Computed values

N12 run on CsCl-type RhIn, substitutional Cu impurity at the In site, substituted fraction x = 1/16 finished: density of states within about 0.4 eV of the Fermi level = 0.430 states/eV per atom
r²SCAN+rVV10 run on amorphous Sb–Te (43 at.% Sb and 57 at.% Te) (remark: a learned potential made the glass) finished: density = 5.870 g/cm³, Young's modulus = 21.053 GPa, mean coordination = 2.607, mean bond length = 2.894 Å, formation energy = 0.011 eV/atom
r²SCAN+U run on PbMnO3 (C2/c) finished: mean Bader charge (Pb) = 1.47 e, mean Bader charge (Mn) = 1.98 e, mean Bader charge (O) = -1.15 e
r²SCAN run on Sc4As2SbSe (P2/m), +2.4% equibiaxial strain in (001) finished: longest distance from As to its first shell of neighbours = 2.788 Å, strain normal to the (001) plane = -1.827 %
r²SCAN+rVV10 run on Cu2Al2Te3Se (C2), temp. 600 K finished: median free path (heat carriers) = 72 nm, median speed (heat carriers) = 2.2 km/s, median lifetime (heat carriers) = 30 ps
r²SCAN+U run on Rb2CrPu3O12 (C2/m) finished: sizes of spin moments (with spin-orbit coupling, Cr) = 2.24 μB, sizes of spin moments (with spin-orbit coupling, O) = 0.11 μB, net spin moment (with spin-orbit coupling) = 7.81 μB per formula unit
r²SCAN+rVV10 run on K3TiBr7 (Cm) finished: volume = 32.6 Å³/atom
r²SCAN run on Fe2PdPt3 (Fddd) finished: resistivity times mean free path along worst axis = 16.0 ×10⁻¹⁶ Ω m², spin polarisation of current = 61 %
r²SCAN run on AgIn12Ga6 (R-3) finished: nearest neighbours (Ga–Ga) = 2.70 Å, nearest neighbours (In–Ga) = 2.90 Å, nearest neighbours (Ag–In) = 2.91 Å
r²SCAN + spin-orbit coupling run on In2TeSe2 (C2/m), holes (remark: The undoped crystal's own electrons and holes change the coefficient by 10 μV/K or more up to 10¹⁸ per cm³ at 600 K and up to 10¹⁹ at 900 K, and the second set's often at heavier doping and lower temperature too. Those values, of which some even have their sign reversed, hang on the gap, and on giving electrons and holes the same relaxation time. r2SCAN usually makes a gap too narrow. HSE06 gives these bands a gap of 0.91 eV) finished: Seebeck coefficient at 600 K (doping 1e+18 per cm³) = 559 μV/K, Seebeck coefficient at 600 K (doping 1e+19 per cm³) = 388 μV/K, Seebeck coefficient at 600 K (doping 1e+20 per cm³) = 190 μV/K, Seebeck coefficient at 600 K (doping 1e+21 per cm³) = 23 μV/K
r²SCAN run on Mg4Ag2ZnGa2 (P-1) finished: shear modulus = 27.0 GPa, Young's modulus = 70.6 GPa, Poisson ratio = 0.30, density = 5.17 g/cm³, hydrostatic bulk modulus = 58.8 GPa, universal anisotropy index = 0.69
r²SCAN run on Y8NiAl3 (P63mc) finished: nearest neighbours (Y–Ni) = 2.68 Å, nearest neighbours (Y–Al) = 3.02 Å